{"formula": "tetragonal Zn2Ga2Sn", "sg": "I4/mmm", "xc": "r2SCAN meta-GGA", "shortest Zn–Zn distance [Å]": 2.44, "nearest-neighbour bond length d(Zn–Ga) [Å]": 2.63, "nearest-neighbour bond length d(Zn–Sn) [Å]": 3.09}